Simulation summary

r²SCAN+rVV10 gives triclinic FeAl4P5O20 (No. 2) a unit-cell volume of 826.8 Å³ and a number of atoms in the cell of 60.
r2SCAN meta-GGA predicts that monoclinic Bi2PS2 (No. 12) has a cell volume (20 atoms) of 510.1 Å³.
DFT-LDA predicts that tetragonal PbZnAg2S4 (No. 82) has a unit cell volume of 355.4 Å³ and a number of formula units Z of 2.
r2SCAN meta-GGA gives monoclinic TiLiSiN3 (No. 9) a volume of the conventional unit cell (Z = 4) of 261.4 Å³.
r2SCAN meta-GGA predicts that FrLi(NH2)2 (P6222) has a conventional cell volume (24 atoms) of 301.2 Å³.
r2SCAN meta-GGA predicts that Co2Pb5 (R-3m) has a unit cell volume (hexagonal axes, Z = 3) of 501.1 Å³ and a volume per atom of 23.86 Å³.
r2SCAN meta-GGA gives HfTaN3 (Pnma) a unit cell volume (20 atoms) of 211.2 Å³ and a volume per atom of 10.56 Å³.
r2SCAN meta-GGA predicts that tetragonal Sn2ZnCuBa (No. 119) has a unit cell volume (10 atoms) of 247.7 Å³.
r2SCAN meta-GGA predicts that cubic NaBC4N4 (No. 227) has a volume of the unit cell of 1638 Å³ and a number of atoms in the cell of 80.
r2SCAN meta-GGA predicts that orthorhombic IrRu2Fe (No. 62) has a volume of the unit cell (16 atoms) of 212.8 Å³.
r²SCAN+rVV10 gives orthorhombic GdSCl (No. 59) a conventional cell volume of 161.9 Å³ and a number of atoms in the cell of 6.
r²SCAN+D4 predicts that orthorhombic PH3 (No. 62) has a unit cell volume (Z = 4) of 219.2 Å³.